Calculated properties

formula & space group & case & method & E$_{form}$ [eV per atom] \\
\hline
RuMg$_2$La$_3$O$_9$ & P2$_1$/c & - & r²SCAN & -3.0 \\
ZnCdLi$_2$GeO$_5$ & P2$_1$ & - & SCAN & -1.9 \\
SnTiO$_4$ & P-42$_1$m & NM calculation & HSE & -2.4 \\
HfGeSi$_2$O$_8$ & Cmm2 & - & r²SCAN & -2.7 \\